Simulation summary

| Formula | Symmetry | Theory | Remark | Heat of formation [eV atom⁻¹] |
|---|---|---|---|---|
| V2WGe6 | C222 | DFT (LDA) | doubtful: it includes the strain energy of another functional's geometry | -0.17 |
| Er4Ni2InGe4 | C2/m | DFT (r2SCAN) | - | -0.86 |
| AgAuInGaTe3Se | P1 | DFT (r2SCAN) | - | -0.35 |
| Cu2GeTeSe2 | Cmc2_1 | PBEsol+D3(BJ) | doubtful: it includes the strain energy of another functional's geometry | -0.08 |
| Pd5In | C2/m | DFT (r2SCAN) | - | -0.34 |
| Zn2AuAlTe4 | Pmn21 | r2SCAN+rVV10 | - | -0.41 |
| RbCu2HfCl8 | P-1 | r2SCAN+rVV10 | - | -1.61 |
| Sc2Se5O13 | P-1 | DFT (r2SCAN) | - | -1.57 |